## AlCa2Ir2Zn [Ibam, #72]
DFT (r2SCAN) results
E above hull: 78 meV per atom
E_coh: 4.47 eV per atom
density of states at the Fermi energy: 0.27 per eV per atom
Sommerfeld parameter γ from the bare DOS at EF: 3.78 mJ/(mol K²)
crystallographic density Dx: 7.72 g/cm3
formation energy per atom including spin-orbit coupling: -0.532 eV per atom

## CGaTaTi [P6_3mc, #186]
DFT (r2SCAN) results
E above hull: 0.0 meV per atom
E_coh: 6.54 eV per atom
density of states at the Fermi energy: 0.27 per eV per atom
Sommerfeld parameter γ from the bare DOS at EF: 2.60 mJ/(mol K²)
crystallographic density Dx: 9.33 g/cm3
formation energy per atom including spin-orbit coupling: -0.766 eV per atom

## Zr3Ni2Ge4 [C2/m]
DFT (r2SCAN) results
E above hull: 78 meV per atom
E_coh: 5.36 eV per atom
density of states at the Fermi energy: 0.48 per eV per atom
Sommerfeld parameter γ from the bare DOS at EF: 10.26 mJ/(mol K²)
crystallographic density Dx: 7.65 g/cm3

## C8H10N4O2 [P2_1/c, #14]
r2SCAN+rVV10 results
CV at 50 K: 38 J/(mol K)
CV at 100 K: 82 J/(mol K)
CV at 200 K: 156 J/(mol K)
CV at 298 K: 223 J/(mol K)
CV at 600 K: 370 J/(mol K)
CV at 1000 K: 463 J/(mol K)